Simulation summary

## Hf5TiS6 [P-62m], +1% biaxial strain in the (0001) plane
HSE06 results
softest optical mode frequency at q = 0 (negative if unstable): 128.5 cm^-1

## Co(H₃PO₄)₂(H₂PO₄)₂ [P1̄]
r2SCAN+U+rVV10 shifted to the HSE06 gap results
direct optical absorption onset E_onset at 1 μm⁻¹: 6.32 eV
calculated absorption threshold measured from the band-gap energy: 1.29 eV
direct optical absorption onset E_onset at 10 μm⁻¹: 8.23 eV
direct optical absorption coefficient α at λ = 589 nm: 0.00 per μm
photovoltaic efficiency limit of a 0.5 μm film from direct optical transitions: 0.0 %

## Co4PdFe [Pmm2]
HSE06 results
density of states N(E) averaged over approximately EF ± 0.2 eV: 0.358 states/eV per atom
spin polarisation of the electronic states near the Fermi level: -46.10 %
largest local spin magnetic moment μ_spin: 3.321 μB

## RaLaBr₄ [C2/c]
r2SCAN+rVV10 results
reflectance dip wavelength: 420 nm
R_min at the reflectivity dip: 8 %

## PtSbS [P2₁3]
PBEsol results
volume: 19.6 Å³ per atom

## MgYNi2Bi2 [P-3m1]
r2SCAN results
density of states N(E) averaged over approximately EF ± 0.2 eV: 0.433 states/eV per atom

## BaSrReN₃ [P6₃/mmc]
r2SCAN results
average volume of barium atoms by Bader partitioning: 28.1 Å³
average volume of strontium atoms by Bader partitioning: 17.5 Å³
average volume of rhenium atoms by Bader partitioning: 21.7 Å³
average volume of nitrogen atoms by Bader partitioning: 19.2 Å³

## Ba₃MgRu₂O₉ [P3̄m1]
r2SCAN results
formation enthalpy: -2.33 eV/atom